DFT results

When rhombohedral perovskite cesium germanium bromide (r2SCAN+rVV10 optimized structure) is calculated with r2SCAN0, the calculated electronic band gap is 2.3 eV.
When CaCuO$_{2}$ (P2$_{1}$/m) is calculated with r²SCAN, the hole effective mass along [010] is 0.65 m_0, the hole mass 27° off [101] is 8.6 m_0 and the hole mass 8° off [10$\bar{1}$] is 26 m_0.
We ran r²SCAN on D024 ZrPt3 (P63/mmc) and found that its shear modulus is 108 GPa, its elastic modulus is 283 GPa, its Poisson ratio (ν) is 0.30, its crystal density is 17.2 g/cm3, its bulk modulus (K) is 241 GPa and its A^U is 0.07.
When the As$_{\mathrm{Si}}$–C$_{\mathrm{Si}}$ pair in zincblende Si$_{0.5}$Ge$_{0.5}$ (chemically ordered alloy) is calculated with HSE (remark: As_Si–C_Si(+1) can rearrange into a lower defect), the μ$_{spin}$(q = +1) is 0 μ_B.
We ran r2SCAN+U on AsBiMnO$_{5}$ (P$\bar{1}$) and found that its shortest As–O bond length is 1.68 Å, its shortest Bi–O bond length is 2.11 Å and its shortest Mn–O bond length is 2.12 Å.
We ran a calculation of the electrons' pair interaction (RPA screening on LDA's bands) on Sc2Zr3Te6 (P-31m) and found that its Coulomb parameter μ is 0.31.
When SrNiIrO6 (P312) is calculated with r2SCAN+U, the shear modulus is 48 GPa and the elastic modulus is 126 GPa.
When Lu$_{2}$MoO$_{6}$ (C2/c) is calculated with r²SCAN, the atomic volume is 12 Å³ per atom.
When GaIn$_{2}$Pd$_{5}$ (Pbam) is calculated with r²SCAN, the shortest Pd–Ga bond length is 2.57 Å and the shortest Pd–In bond length is 2.74 Å.
When PbCl2-type barium bromide is calculated with r2SCAN+rVV10 shifted to the HSE06 gap, the n$_{a}$(589 nm) is 1.91, the refractive index along the b axis at 589 nm is 1.91 and the refractive index for 589 nm light polarised parallel to the c-axis is 1.92. Experiment gives it a refractive index of 1.75 (single value) and a refractive index of 1.75 (orthorhombic, at 589 nm).
When P63/mmc AuSn(10-10) on F-43m CdS(110) is calculated with r2SCAN+rVV10, the minimum interfacial distance is 2.53 Å and the interface dipole is -0.57 eV.
When the interface of In$_{0.125}$Al$_{0.0625}$Ga$_{0.8125}$As with In$_{0.1875}$Ga$_{0.8125}$As$_{0.875}$Sb$_{0.125}$ on InP(001) is calculated with HSE06 with spin–orbit coupling, the E$_{c}$(In$_{0.1875}$Ga$_{0.8125}$As$_{0.875}$Sb$_{0.125}$) - E$_{c}$(In$_{0.125}$Al$_{0.0625}$Ga$_{0.8125}$As) is -0.066 eV, the E$_{v}$(In$_{0.125}$Al$_{0.0625}$Ga$_{0.8125}$As) - E$_{v}$(In$_{0.1875}$Ga$_{0.8125}$As$_{0.875}$Sb$_{0.125}$) is -0.077 eV, the calculated bandgap of In$_{0.125}$Al$_{0.0625}$Ga$_{0.8125}$As is 0.720 eV and the calculated bandgap of In$_{0.1875}$Ga$_{0.8125}$As$_{0.875}$Sb$_{0.125}$ is 0.577 eV.